rhombohedral Ca₃Ag₂InAl₆ in R3̄m by DFT (r2SCAN) → abs. cross section per particle volume (small sphere in water, 400–700 nm) 16 μm²/μm³, abs. cross section per particle volume (small sphere in water, 700–1350 nm) 5.0 μm²/μm³
tetragonal Zr₃GeO₈ in I4̄2m by r²SCAN+rVV10 → bulk elastic modulus 224 GPa
rhombohedral SrNi₄O₈ in R3̄m, vacancy-mediated O self-diffusion, ion charge: -2, path: the easiest by r²SCAN+U on a learned potential's paths → diffusion energy barrier 1.49 eV
C14H14Mn2N2O16P2 in P-1 by r²SCAN+rVV10 → number of electrons in occupied 2p states per N atom 2.9, occupied N 2p band center relative to the valence band maximum -7.55 eV, number of electrons in occupied 1s states per H atom 0.5, occupied H 1s band center relative to the valence band maximum -8.03 eV, number of electrons in occupied 3d states per Mn atom 5.2, occupied Mn 3d band center relative to the valence band maximum -1.58 eV
monoclinic IrAgCu₃ in Cm by PET-OMAD-S (machine-learned potential) → bulk elastic modulus 174 GPa
tetragonal CuAg₅ in P4/mmm by DFT (r2SCAN) (remark: metallic, and in good metals electrons carry most of the heat) → electronic thermal conductivity from the Wiedemann–Franz law at 300 K 320 W/mK, minimal lattice thermal conductivity (k_min) 0.63 W/mK
AmCl3 in P63/m by PBEsol+U → maximum local spin moment 6.123 Bohr magnetons
orthorhombic NbWMo₂ in Immm by DFT (r2SCAN) (remark: metallic, and in good metals electrons carry most of the heat) → bulk/shear modulus ratio 2.23, longitudinal sound velocity 5.86 km/s, transverse elastic wave velocity vt 3.10 km/s, average sound velocity 3.47 km/s, Debye characteristic temperature 408 K, minimal lattice thermal conductivity (k_min) 1.0 W/mK
rhombohedral MgSiS₃ in R3̄ by r²SCAN+D3(BJ) → harmonic mean of the directional hole effective masses 0.701 m₀
trigonal BiMgInBr₆ in P3̄1c by DFT (r2SCAN) → Eg (r2SCAN, no SOC) 2.65 eV
NbPO5 in C2221 by r²SCANh → magnetization M 0.00 μ_B/atom
zinc-blende ZnS, n-type carriers by HSE06 + SOC → highest power factor normalised by the relaxation time at 300 K 1.8 ×10¹⁰ W/(m K² s), highest power factor normalised by the relaxation time at 600 K 5.0 ×10¹⁰ W/(m K² s), highest power factor normalised by the relaxation time at 900 K 9.0 ×10¹⁰ W/(m K² s)
orthorhombic barium titanate, strained +4.5% in shear between [010] and [100] by hybrid DFT (HSE06) → calculated bandgap energy 3.84 eV [lab value: unstrained BaTiO3 (tetragonal, P4mm): band gap = 3.3 eV]
rhombohedral Ga₇P₂As₅ in R3m by DFT (r2SCAN) → wavenumber of the lowest-lying optical phonon at the Brillouin zone centre (negative if imaginary) 38.16 cm^-1, lattice thermal conductivity (κxx + κyy + κzz)/3 at 300 K 34.23 W/mK, phonon thermal conductivity κph in the plane normal to c at 300 K 36.77 W/mK, average κL at 300 K (isotopically pure) 35.00 W/mK
tetragonal MgPd₂Ag in P4/mmm, keeping the MgPd₂Zn lattice by HSE12s → density of states N(E) averaged over approximately EF ± 0.2 eV 0.197 states/eV per atom, average band velocity magnitude at EF 11.08 10⁵ m/s
D022 niobium trialuminide by PET-OMat-S (machine-learned potential) → ΔEf -0.42 eV/atom
orthorhombic La₂Ir₂Al in Immm by DFT (r2SCAN) → second-order elastic constant C44 13.0 GPa, second-order elastic constant C55 19.6 GPa, second-order elastic constant C66 30.8 GPa
NiIn2SnTe in P4/mmm by hybrid DFT (HSE06) → calculated bandgap energy 0.00 eV
orthorhombic LaAlO₃ (lanthanum aluminate) in Cmcm, missing La atom (v_La), Wyckoff position 4a (0, 0, 0) by r²SCAN with HSE06 band edges → ZPL (e⁻ capture at q = -2) 3.68 eV, E_rel (e⁻ capture at q = -2) 1.35 eV, average phonon energy ⟨ħω⟩ for electron trapping at a defect of charge -2 55 meV, S (Huang–Rhys, lower bound) for e⁻ capture at q = -2 24.6, classical CC-diagram barrier to nonradiative electron trapping by a defect of charge -2 1.00 eV, peak photon energy emitted if electron capture by the -2 charge state is radiative 2.33 eV
Ag2CdSnSe3S in Cm by r²SCAN+rVV10 with HSE06 band edges → p-type doping limit above the VBM 0.24 eV, n-type pinning energy below the conduction band minimum -0.01 eV
triclinic SrSiO₃ (strontium metasilicate) in P1̄, Er dopant on a Sr site (Er_Sr), Wyckoff position 2i (0.08, 0.41, 0.34), at the chemical potential limit that most favours the defect by r²SCAN with HSE06 band edges → E_f(q = +1, EF = E_VBM) -4.19 eV, E_f(q = 0, EF = E_VBM) 1.90 eV, E_f(q = -1, EF = E_VBM) 8.20 eV
orthorhombic ZnCrRhO₄ in Imma, T = 300 K by r²SCAN+U → lattice thermal conductivity along the a axis 47 W/mK, b-axis lattice thermal conductivity 54 W/mK, phonon thermal conductivity parallel to c 48 W/mK
orthorhombic CaY₃Pt₂ in Pmc2₁ by DFT (r2SCAN) → modulus of elasticity in shear 21.3 GPa, Young modulus 57.8 GPa, Poisson's coefficient ν 0.36, ρ 7.59 g cm⁻³, bulk modulus under hydrostatic loading 66.7 GPa, AU 0.20
Sc6AsTe3Se2 in C2/m by DFT (r2SCAN) → number of electrons in occupied 5s states per Te atom 1.7, centre of gravity of the occupied Te 5s states with respect to the Fermi energy -12.53 eV, number of electrons in occupied 5p states per Te atom 4.7, centre of gravity of the occupied Te 5p states with respect to the Fermi energy -4.11 eV, number of electrons in occupied 4p states per Se atom 4.7, centre of gravity of the occupied Se 4p states with respect to the Fermi energy -5.28 eV
orthorhombic Cu₃PSe₄ (copper selenophosphate) in Pmn2₁ by GW (G0W0@r²SCAN) → quasiparticle renormalization factor Z at the VBM 0.68, CBM quasiparticle weight Z 0.72
monoclinic LaP₅O₁₄ (lanthanum pentaphosphate) in P2₁/c by DFT (r2SCAN) → splitting between the lowest and second-lowest conduction bands 0.00 eV, hole mass 25 m₀, hole DOS effective mass 11 m₀, effective density of states for holes at T = 300 K 8.9e+20 cm^-3, energy separation between the two highest valence bands 0.00 eV
orthorhombic AgCuS (silver copper sulfide) in Cmcm by DFT (r2SCAN) → average QTAIM charge of Ag 0.34 e, average QTAIM charge of Cu 0.44 e, average QTAIM charge of S -0.78 e
tetragonal YAgMo₂O₈ (silver yttrium molybdate) in I4̄m2 by DFT (r2SCAN) → number of electrons in occupied 2p states per O atom 4.8, occupied O 2p band center relative to the valence band maximum -3.72 eV
orthorhombic Pb₂Sb₂S₅ in Pnma by r²SCAN+rVV10 → distance to the convex hull 8 meV per atom, cohesion energy 3.50 eV/atom, ρ 6.02 g cm⁻³, E_form (SOC) -0.422 eV/atom [lab value: Pb2Sb2S5 (monoclinic): density = 5.78 g/cm³]
tetragonal TiRhIn in P4/mmm by DFT (r2SCAN) → unscreened plasma frequency 2.01 eV, √⟨v_F²⟩ 2.99 ×10⁵ m/s, resistivity–mean free path product (ρλ) 39.4 ×10⁻¹⁶ Ω m², lowest plasma frequency ωp 1.78 eV, largest principal plasma frequency 2.41 eV, best-axis ρλ 29.5 ×10⁻¹⁶ Ω m²
orthorhombic K₂Ag₂HfS₄ in C222 by r²SCAN+rVV10 shifted to the HSE06 gap → refractive index na at 589 nm 2.29, index of refraction along b at a wavelength of 589 nm 2.26, refractive index at 589 nm for light polarized along c 2.29
rhombohedral Fe₂Sn(PO₄)₃ in R3̄c by r²SCAN+U shifted to the HSE06 gap → ordinary refractive index at 589 nm 2.04, refractive index at 589 nm for light polarized along c 1.72